| formula | space group | theory | result |
|---|---|---|---|
| CsTlMnCl4Br2 | I-4m2 | PET-OMat-S (machine-learned potential) | cell volume V (18 atoms) 565.5 Å³ |
| Li5PS | P4/mmm | GGA-PBEsol | conventional cell volume 97.07 Å³; number of atoms in the cell 7 |
| Na2O | Fm-3m | r²SCAN | cell volume (Z = 4) 166.2 Å³ |
| wurtzite HgSe | P63mc | LAK | volume of the unit cell (Z = 2) 126.2 Å³ |